{"compound": "ordered Sn0.375Ge0.25Si0.375", "space_group": "P3m1", "system": "neutral point defect Si_{Ge} (next to 4 Si), calculated in a cell of 32 atoms", "method": "r²SCAN", "average displacement of first-nearest-neighbor atoms away from the defect site [angstrom]": -0.042, "maximum host-atom displacement [angstrom]": 0.045}
{"compound": "La4Sb2N2Se", "space_group": "C2/m", "method": "r²SCAN+rVV10", "magnitude of CQ(N) [MHz]": 0.539, "highest zero-field quadrupole resonance frequency of the N nuclei [MHz]": 0.453, "electric field gradient Vzz at Se [×10²¹ V/m²]": -2.23, "Se quadrupolar asymmetry parameter ηQ": 0.97}
{"compound": "SrMgCoF6", "space_group": "P-31c", "system": "300 K", "method": "r²SCAN+U", "third- to second-order force ratio F3/F2 in percent at classical thermal displacements": 22, "percentage contribution of four-phonon processes to the scattering of heat-carrying phonons": 9, "coherence contribution to lattice thermal conductivity in percent": 12}
{"compound": "amorphous As36Te64", "method": "r²SCAN with HSE06's shift", "remark": "a learned potential made the glass; this method failed a lab check: Tauc gap, between like materials", "calculated Eg (Tauc) [eV]": 0.665}
{"compound": "Fe5Zn2Ga", "space_group": "I4/mmm", "method": "r²SCAN", "L* value": 81, "CIELAB a*": 1, "b* coordinate in CIELAB colour space": 4, "metric chroma C*ab": 4}
{"compound": "VW7", "space_group": "P4/mmm", "method": "r²SCAN", "DOS(EF) [per eV per atom]": 0.36}
{"compound": "K3Mg2AsO6", "space_group": "C2/m", "method": "r²SCAN", "energy above hull (E_hull) [meV atom⁻¹]": 217, "atomisation energy per atom [eV per atom]": 4.18, "density ρ [g/cm3]": 3.81}
{"compound": "BeGeSb2", "space_group": "I-42d", "system": "300 K", "method": "r²SCAN+rVV10", "lattice thermal conductivity along the a axis within a single 100 nm grain [W/mK]": 10, "lattice thermal conductivity along the b axis within a single 100 nm grain [W/mK]": 10, "lattice thermal conductivity κL of an individual 100 nm crystallite along the c axis [W/mK]": 8.9}
{"compound": "CaNi2In2", "space_group": "C2/m", "system": "(40-1) surface, no spin", "method": "r²SCAN", "work function [eV]": 3.90}
{"compound": "C2H8AsNO6", "space_group": "P21/c", "method": "r²SCAN+rVV10", "C 2p orbital occupancy per atom": 2.3, "normalized first moment of the occupied C 2p projected density of states about the VBM [eV]": -5.07, "H 1s orbital occupancy per atom": 0.5, "normalized first moment of the occupied H 1s projected density of states about the VBM [eV]": -6.03, "As 4s orbital occupancy per atom": 0.6, "normalized first moment of the occupied As 4s projected density of states about the VBM [eV]": -8.86}
{"compound": "Sr2SnS4", "space_group": "Ama2", "system": "start: r²SCAN", "method": "G0W0@r²SCAN", "lowest direct r2SCAN+G0W0 bandgap [eV]": 4.20, "offset of the smallest direct gap above the band gap in G0W0 starting from r2SCAN [eV]": 0.02}
{"compound": "C9H16N3O5P", "space_group": "P-1", "method": "r²SCAN+rVV10", "energy above hull (E_hull) [meV atom⁻¹]": 174, "atomisation energy per atom [eV per atom]": 4.59, "density ρ [g/cm3]": 1.57}
{"compound": "Fe2O(PO4)", "space_group": "C2/c", "method": "r²SCAN+U", "maximum altermagnetic splitting ΔE_max [eV]": 0.55, "mean altermagnetic spin-splitting energy ⟨ΔE⟩ [eV]": 0.194, "E(lowest non-altermagnetic order) − E(lowest altermagnetic order) [meV per magnetic atom]": 25.5}
{"compound": "BaAg7Zn5", "space_group": "Imm2", "method": "r²SCAN", "shortest Zn–Zn distance [angstrom]": 2.61, "minimum Ag–Zn interatomic distance [angstrom]": 2.72, "shortest Ag–Ag distance [angstrom]": 2.79, "minimum Ba–Ag interatomic distance [angstrom]": 3.33}
{"compound": "TlV3O8", "space_group": "P2_1/m", "method": "HSE06", "calculated E_gap [eV]": 2.86}
{"compound": "Cs2ReFBr5", "space_group": "I4mm", "method": "HSE06", "remark": "not the ground state", "calculated E_gap [eV]": 2.68}
{"compound": "La2Ni12P7", "space_group": "P-6", "method": "r²SCAN", "width of the energy range where the principal components of Re ε differ in sign [eV]": 0.00, "average interband ε₂ between 800 and 2500 nm": 41}
{"compound": "RhAsTe", "space_group": "P213", "method": "BEEF-vdW", "bulk modulus B [GPa]": 107}
{"compound": "Ti8BiSb2", "space_group": "C2/m", "method": "r²SCAN", "electric field gradient Vzz at Bi [×10²¹ V/m²]": 15.7, "Bi quadrupolar asymmetry parameter ηQ": 0.23, "magnitude of CQ(Bi) [MHz]": 160, "highest zero-field quadrupole resonance frequency of the Bi nuclei [MHz]": 26.6, "electric field gradient Vzz at Sb [×10²¹ V/m²]": 4.98, "Sb quadrupolar asymmetry parameter ηQ": 0.20}
{"compound": "Ba3Sr3As4P2", "space_group": "P-62m", "system": "at 300 K", "method": "r²SCAN+rVV10", "lattice thermal conductivity along the a axis within a single 100 nm grain [W/mK]": 1.8, "lattice thermal conductivity along the b axis within a single 100 nm grain [W/mK]": 1.8, "lattice thermal conductivity κL of an individual 100 nm crystallite along the c axis [W/mK]": 2.2}
{"compound": "TiRuTe", "space_group": "F-43m", "system": "using the TiFeTe cell parameters", "method": "r²SCAN", "lowest q = 0 optical phonon frequency ν_opt (minus sign if imaginary) [cm^-1]": 259.0, "orientationally averaged electronic relative permittivity εr,∞": 16.27, "isotropically averaged refractive index n(λ → ∞)": 4.034, "signed birefringence (nε − nω)": 0.000}
{"compound": "Zr5Si3P", "space_group": "P6_3/mcm", "method": "r²SCAN", "electric field gradient Vzz at Si [×10²¹ V/m²]": 3.05, "Si quadrupolar asymmetry parameter ηQ": 0.76, "electric field gradient Vzz at P [×10²¹ V/m²]": 4.26, "P quadrupolar asymmetry parameter ηQ": 0.00}
{"compound": "CsTiO6I", "space_group": "P312", "system": "-3% (0001) biaxial strain, out-of-plane dimension fixed", "method": "LDA", "calculated E_gap [eV]": 2.18}
{"compound": "Tl3Sc2CrS6", "space_group": "C2/m", "method": "r²SCAN", "effective electron mass at 4° to the a direction [m_0]": 0.94, "electron effective mass along the b axis [m_0]": 2.8, "me* (4° from c*) [m_0]": 3.6}